DFT results

Calculations on Ni2VSe4 (No. 12) with r²SCAN yield a log moment slope with log volume of 1.22 and a hydrostatic bulk modulus of 74.4 GPa.

Calculations on B1 rubidium hydride with revPBE+D3 yield a formation energy of -0.23 eV/atom. When RbH (Fm-3m) is measured, the formation enthalpy is -54.34 kJ/mol.

With GGA-PBEsol, we obtain for L12 CoNi3 a formation energy of 0.01 eV/atom.

With r²SCAN, we obtain for cubic Ca3AsN a bulk modulus of 66 GPa.